Calculations on a (001) slab of tetragonal TiNiF₈ (P4̄2₁m) with r2SCAN+rVV10 yield an E_vac − E_VBM (semilocal DFT) of 9.83 eV and a surface semi-local DFT electron affinity (EA) of 8.38 eV.

Calculations on tetragonal SnBeSb₂ (I4̄2d) with r2SCAN and r2SCAN+rVV10 yield a highest polar LO phonon frequency of 495 cm-1.

Calculations on AgZn2Cl5 (Cmcm) with hybrid DFT (HSE06) yield a theoretical energy gap of 4.52 eV.

Calculations on trigonal ordered CuCNSe₀.₅S₀.₅ (P3m1) (m/n superlattice, m = 1, n = 1) with MACE-MPA-0 (machine-learned potential) yield a formation energy per atom of 0.13 eV/atom.